{"formula": "rhombohedral Sn2GaCuO6", "sg": "R3", "xc": "SevenNet-l3i5 (machine-learned potential)", "minimum optical phonon frequency ω_min at the Γ point (imaginary modes negative) [cm-1]": 81.63}
{"formula": "monoclinic P4ON6", "sg": "Pc", "xc": "r²SCAN", "energy above the hull (EAH) [meV atom⁻¹]": 11, "crystal binding energy relative to isolated atoms [eV/atom]": 4.75, "density [g/cm³]": 2.62}
{"formula": "monoclinic PuCsP2S7", "sg": "P21/c", "xc": "r2SCAN+rVV10", "number of electrons in occupied 3p states per S atom": 4.5, "S 3p-band center vs. VBM (occupied states) [eV]": -3.13}
{"formula": "BiSF", "sg": "Pnma", "case": "holes", "xc": "HSE06 + spin-orbit coupling", "thermoelectric power at 900 K and a carrier density of 1e+18 cm⁻³ [uV/K]": 811, "thermoelectric power at 900 K and a carrier density of 1e+19 cm⁻³ [uV/K]": 613, "thermoelectric power at 900 K and a carrier density of 1e+20 cm⁻³ [uV/K]": 415, "thermoelectric power at 900 K and a carrier density of 1e+21 cm⁻³ [uV/K]": 218}
{"formula": "monoclinic Sn2BaS3", "sg": "C2/c", "xc": "HSE06", "calculated energy band gap [eV]": 1.48}
{"formula": "monoclinic Ga4SiO8", "sg": "C2/m", "case": "hydrogen in an interstitial position (H(i))", "xc": "the study of a defect (r2SCAN, against HSE06's band edges)", "defect formation energy for a midgap Fermi level, minimized over the allowed atomic chemical potentials [eV]": 0.57}
{"formula": "cubic Ba2YNbO6 (BYNO)", "sg": "Fm-3m", "case": "(110) surface plane, top layer 2 O, then Ba2YNbO2, from the bulk band edges", "xc": "r²SCAN", "surface electron affinity χ [eV]": 2.36}
{"formula": "rhombohedral Al2Mo3Nb3", "sg": "R32", "xc": "r2SCAN with the coupling to phonons", "r2SCAN electronic specific heat coefficient γ, including any spin-orbit correction [mJ/(mol K²)]": 34.63}
{"formula": "monoclinic InCuSeS", "sg": "Cc", "case": "(010) surface plane, top layer CuS, then In, from the bulk band edges", "xc": "HSE06", "surface electron affinity χ [eV]": 4.73}
{"formula": "Mg6AuGa5", "sg": "Cmmm", "xc": "r²SCAN", "reflectance at 450 nm [%]": 57, "reflectance at 550 nm [%]": 88, "reflectance at 633 nm [%]": 93, "reflectance at 650 nm [%]": 94}
{"formula": "orthorhombic InScN2", "sg": "Pmc21", "case": "(010) surface plane, film thickness 6.1 Å", "xc": "HSE06+BSE", "binding energy of the first direct exciton [eV]": 0.925, "lowest optically allowed excitonic transition energy [eV]": 1.993}
{"formula": "orthorhombic BiPd4Se", "sg": "Imma", "xc": "r²SCAN", "number of electrons in occupied 4p states per Se atom": 4.3, "barycentre of the filled part of the Se 4p band referenced to the Fermi energy [eV]": -4.87}
{"formula": "rhombohedral copper scandium oxide", "case": "(01-12) surface plane, top layer O, then CuSc, from the bulk band edges", "xc": "HSE06", "surface electron affinity χ [eV]": 1.90}
{"formula": "Rb3CdH5", "sg": "I4/mcm", "xc": "r2SCAN+D4", "ε(0)": 7.6}
{"formula": "tetragonal In4Sb3Se", "sg": "I-42m", "xc": "r²SCAN", "superconducting gap parameter Δ [meV]": 0.037, "superconducting London penetration depth [nm]": 82, "coherence length ξ [nm]": 2600, "phonon-enhanced Sommerfeld coefficient [mJ/(K² mol of formula units)]": 7.0, "Fermi-level density of states g(EF) summed over spin [per eV per atom]": 0.26, "ħω_p [eV]": 2.9}
{"formula": "amorphous As33Sb26Se41", "xc": "r2SCAN+rVV10", "remark": "a learned potential made the glass", "harmonic cV at 100 K [kJ/(kg K)]": 0.206, "harmonic cV at 150 K [kJ/(kg K)]": 0.241, "harmonic cV at 200 K [kJ/(kg K)]": 0.257, "harmonic cV at 250 K [kJ/(kg K)]": 0.265, "harmonic cV at room temperature [kJ/(kg K)]": 0.270, "harmonic cV at 400 K [kJ/(kg K)]": 0.274}